Calculated properties

Compound & Space group & Functional & Unit cell volume [Å³] & Number of formula units Z \\
\hline
Sc4InGa2AlN8 & Cm & PET-MAD-S 1.6+D3(BJ) (machine-learned potential) & 335.0 & 2 \\